{"compound": "SrBiFeNbO₆", "space_group": "R3, rhombohedral", "system": "ε_biax = -2.25% in the (0001) plane", "method": "r2SCAN meta-GGA", "out-of-plane strain normal to (0001) [%]": 1.827}
{"compound": "alpha-lithium iodate", "system": "ε_biax = +0.8% in the (0001) plane", "method": "r2SCAN meta-GGA", "out-of-plane strain normal to (0001) [%]": -0.238}